Calculated properties

crystal & space group & method & real permittivity ε′ at 633 nm & optical dielectric constant (imaginary part, 633 nm) \\
\hline
CuScY₂ & Pnma & r2SCAN & -1.9 & 19 \\
AlMn₂Sc & P4mm & r2SCAN & -2.1 & 25 \\
LaSn₂Zn₂ & Cmcm & r2SCAN & -2.4 & 25 \\
As₂BaCu & Cmcm & r2SCAN & 3.1 & 7.9 \\
Y2Pt8As & Amm2 & r2SCAN & -6.0 & 22 \\
In₄ScY₃ & P4/mmm & r2SCAN & -2.7 & 24 \\
F₂InLa₂ & I4/mmm & r2SCAN & 6.0 & 7.7 \\
In₆Sn₄Sr & P6̄m2 & r2SCAN & -22 & 27 \\
Al₁₆Ir₉La₂ & Immm & r2SCAN & 1.8 & 16 \\
BaGa₄Mg & P6/mmm & r2SCAN & -9.4 & 21 \\
ordered W₀.₅Mo₀.₅TeS & P6̄m2 & r2SCAN+rVV10 & 14 & 13 \\
Ga₆Ir₄Sr & P6̄m2 & r2SCAN & -6.0 & 21 \\
TiRhCuZn & I-4m2 & r2SCAN & 5.0 & 27 \\
Al₂Pd₈S & C2/m & r2SCAN & -0.47 & 19 \\
LaRh6In5 & Cmmm & r2SCAN & 4.3 & 21 \\
Al₃Hf₂NiRh₂Ti & Amm2 & r2SCAN & 5.7 & 24 \\
B₂Rh₅Sn & Immm & r2SCAN & -2.6 & 21 \\
MoRhTiV & P4mm & r2SCAN & -11 & 36 \\
CuMgRhZr & F4̄3m & r2SCAN & 2.7 & 10 \\
AlPdTiZn & F4̄3m & r2SCAN & 0.61 & 15 \\
Pd₃Sc₂Zn₄ & C2/m & r2SCAN & -3.7 & 17 \\
La4MgNi & F-43m & r2SCAN & -13 & 20 \\
Ni₅Sb₃Sr & Cmcm & r2SCAN & -5.3 & 15 \\
AsCaGaIr₂ & P4/nmm & r2SCAN & 0.32 & 15 \\